Computed values

* ScMnPt2 (I4/mmm): r²SCAN R(450 nm) 41 %, R(550 nm) 52 %, R(633 nm) 57 %, R(650 nm) 57 %
* film of dinickel silicide (001) on barium selenide (100): r2SCAN+rVV10 (remark: this method failed a lab check: work of separation) ideal work of separation (W_sep) 1.31 J/m2